Computed values

DFT-r2SCAN run on Sm3Cu3Sb4 [I-43d] finished: mean Sm on-site force constant = 97 N/m, mean Cu on-site force constant = 87 N/m, mean Sb on-site force constant = 116 N/m
DFT-r2SCAN run on Cu5Ge [Cmmm] finished: mean Cu on-site force constant = 99 N/m, mean Ge on-site force constant = 108 N/m
DFT-r2SCAN run on BaSrMgSi2O7 [P21] finished: mean Ba on-site force constant = 115 N/m, mean Sr on-site force constant = 109 N/m, mean Mg on-site force constant = 217 N/m, mean Si on-site force constant = 743 N/m, mean O on-site force constant = 287 N/m
DFT-r2SCAN run on Ba3MgRu2O9 [P63/mmc] finished: mean Ba on-site force constant = 93 N/m, mean Mg on-site force constant = 142 N/m, mean Ru on-site force constant = 579 N/m, mean O on-site force constant = 180 N/m
DFT-r2SCAN run on Ag2Zn2TeO6 [C2/m] finished: mean Ag on-site force constant = 116 N/m, mean Zn on-site force constant = 141 N/m, mean Te on-site force constant = 703 N/m, mean O on-site force constant = 213 N/m
DFT-r2SCAN run on V6Ni16Si7 G-phase finished: mean V on-site force constant = 97 N/m, mean Ni on-site force constant = 193 N/m, mean Si on-site force constant = 217 N/m
DFT-r2SCAN run on ZrTi2O6 [Cm] finished: mean Zr on-site force constant = 258 N/m, mean Ti on-site force constant = 390 N/m, mean O on-site force constant = 222 N/m
DFT-r2SCAN run on MgB2C2 [Pnnm] finished: mean Mg on-site force constant = 142 N/m, mean B on-site force constant = 440 N/m, mean C on-site force constant = 450 N/m
r2SCAN+rVV10 run on C10H8MnN6O4S2 [P-1] finished: mean Mn on-site force constant = 158 N/m, mean C on-site force constant = 810 N/m, mean O on-site force constant = 309 N/m, mean N on-site force constant = 732 N/m, mean H on-site force constant = 231 N/m, mean S on-site force constant = 231 N/m
DFT-r2SCAN run on Fe5B2 [Cmmm] finished: mean Fe on-site force constant = 207 N/m, mean B on-site force constant = 240 N/m
r2SCAN+rVV10 run on Rb4CaBr6 [R-3c] finished: mean Rb on-site force constant = 28 N/m, mean Ca on-site force constant = 88 N/m, mean Br on-site force constant = 38 N/m
DFT-r2SCAN run on KSbO3-type La3Ir3O11 finished: mean La on-site force constant = 170 N/m, mean Ir on-site force constant = 583 N/m, mean O on-site force constant = 193 N/m